Within r²SCAN, the (100) surface of Ti2O3 in Im-3m is found to have a surface formation energy of 0.78 J/m^2. C2H9N4O4P in #9 was studied in HSE06+D3(BJ), where its computed energy band gap equals 6.42 eV. ordered Mg0.5Zn0.5S in #33 was studied in r²SCAN, where its largest linear electro-optic coefficient equals 0.42 pm/V, its maximum electro-optic figure of merit n³r equals 4.06 pm/V and its largest electro-optic n³r normalised to the permittivity along the field equals 0.53 pm/V. Li4Sc3PuS8 in #166 was studied in r²SCAN, where its effective DOS N_v (T = 300 K) equals 1.4e+20 per cm³, its energy offset ΔE to the next same-spin valence band equals 0.00 eV and its energy offset to the valence-band maximum of the other spin channel equals 1.43 eV. Mg2SiO4 in #122 (pressure: 3 GPa) was studied in r2SCAN+D3(BJ)-ATM, where its lowest zone-center optical phonon frequency (negative if imaginary) equals 152.5 cm-1, its ε_∞ (isotropic average) equals 2.683, its orientationally averaged refractive index in the long-wavelength limit equals 1.638 and its n_e − n_o equals -0.017. As measured, Mg2SiO4 (forsterite, Pnma) at ambient pressure has a size of the birefringence of 0.035 (at 589 nm, gamma minus alpha). As measured, Mg2SiO4 (olivine) at ambient pressure has a refractive index of 1.651 (at 589 nm, mean index). A 2D slab of PtSe2 in #166 (N = 2 layers) was studied in HSEsol (remark: doubtful: this k-mesh is coarse for a metal), where its surface ionisation energy equals 5.81 eV. Within r²SCAN, Y2Fe2Al in #127 is found to have a ΔH_f of -0.07 eV atom⁻¹. A nitrogen substitutional on oxygen in pyrochlore Y2Ge2O7 in #227 (48f site at (0.42, 0.12, 0.12)) was studied in r2SCAN with HSE06 band edges (remark: further charges may be stable), where its number of unpaired electrons in the +3 charge state equals 0.00, its number of unpaired electrons in the 0 charge state equals 1 and its number of unpaired electrons in the -1 charge state equals 0.00. Within r2SCAN+rVV10, TlGeICl2 in Cm is found to have an electric field gradient V_zz at I of 37.0 ×10²¹ V/m², an I quadrupolar asymmetry parameter η_Q of 0.02, an abs(C_Q) for I of 616 MHz, a highest nuclear quadrupole resonance frequency of iodine of 185 MHz, an electric field gradient V_zz at Cl of 12.7 ×10²¹ V/m² and a Cl quadrupolar asymmetry parameter η_Q of 0.14. Within r²SCAN, Sr2LaAu6 in #191 is found to have a ΔH_f of -0.81 eV atom⁻¹. Within r2SCAN+rVV10, amorphous La32Lu30Al20Hf18 oxide (remark: a learned potential made the glass; this method failed its lab check; its conductivities tend to be low) is found to have a κ_AF(600 K) of 0.833 W m-1 K-1. Within r2SCAN+rVV10 with HSE06 band edges, the hydrogen vacancy in C9H7NO4Zn in #15 (8f site at (0.23, 0.17, 0.12), in equilibrium with the host's decomposition products) is found to have a defect formation energy at mid-gap of 1.30 eV. (O2)PbF5 in #2 was studied in r2SCAN+rVV10, where its Pb 6s electron count per atom (filled states) equals 0.8, its band center ε_6s − E_VBM of occupied Pb states equals -6.16 eV, its Pb 6p electron count per atom (filled states) equals 0.6, its band center ε_6p − E_VBM of occupied Pb states equals -2.87 eV, its O 2p electron count per atom (filled states) equals 3.4 and its band center ε_2p − E_VBM of occupied O states equals -6.55 eV. Within r2SCAN+rVV10, Mo3Te4S2 in #156 is found to have a ΔH_f of -0.45 eV atom⁻¹. Within r²SCAN, Ba3PdSn3 in C2/m is found to have a Ba-5d N(E_F) per eV per Ba atom of 0.25, a Pd-4d N(E_F) per eV per Pd atom of 0.14, a Sn-5s N(E_F) per eV per Sn atom of 0.004 and a Sn-5p N(E_F) per eV per Sn atom of 0.27. A (10-10)-oriented film of PbSnS2 (~8 Å thick ({211} of the parent cubic lattice), outermost Pb replaced by Hg) was studied in GGA-PBEsol, where its computed energy band gap equals 0.18 eV. Within r²SCAN, Tl3U2VS6 in #12 is found to have a magnitude of the U spin magnetic moment with spin-orbit coupling of 2.11 Bohr magnetons, a magnitude of the V spin magnetic moment with spin-orbit coupling of 2.39 Bohr magnetons and a total m_s (with SOC) of 7.72 μB per formula unit. Ca4GeP4 in P42/nmc was studied in HSE06 with spin–orbit coupling, where its Seebeck coefficient at zero doping and T = 600 K equals -232 uV/K and its Seebeck coefficient at zero doping and T = 900 K equals -179 uV/K. Within r²SCAN, Mg5Rh14B10(110) surface in #69 is found to have a work function Φ of 4.68 eV. GeSi5C6 in P-4m2 (on the lattice of SnSi5C6) was studied in r²SCAN, where its Voigt–Reuss–Hill shear modulus equals 183.0 GPa, its VRH-averaged elastic modulus E equals 407.8 GPa, its elastic stiffness constant C11 equals 451.2 GPa, its elastic stiffness constant C12 equals -6.96 GPa and its elastic stiffness constant C13 equals 85.09 GPa. Y4W2Al3C3 in #15 was studied in r²SCAN, where its mean Bader basin volume V_Bader of Y equals 15.1 Å3, its mean Bader basin volume V_Bader of W equals 18.9 Å3, its mean Bader basin volume V_Bader of Al equals 23.5 Å3 and its mean Bader basin volume V_Bader of C equals 14.3 Å3. Zr2PdAs3 in #115 was studied in r2SCAN+SOC, where its cell volume per atom equals 18.9 Å3/atom. Within LDA, Hf2Zr2CN3 in P3m1 (at 4.5 GPa) is found to have a density of states within about 0.2 eV of the Fermi energy of 0.259 states/eV per atom. Within HSE, CdRhF5 in #15 is found to have a computed energy band gap of 3.16 eV.